Computed values

According to the study of a defect in HSE06 (with r2SCAN's lattice and size correction), interstitial Co in Zn3TeS2 (space group Cc) has a defect's donor level by HSE06, below the conduction-band bottom of 0.30 eV and a defect's deepest level by HSE06, from the nearer band edge of 0.51 eV. According to the study of a defect in HSE06 (with r2SCAN's lattice and size correction), interstitial Cl in monoclinic Lu2O4 (space group C2/m) has a defect's donor level by HSE06, below the conduction-band bottom of 4.79 eV, a defect's acceptor level by HSE06, above the valence-band top of 1.19 eV and a defect's deepest level by HSE06, from the nearer band edge of 1.19 eV.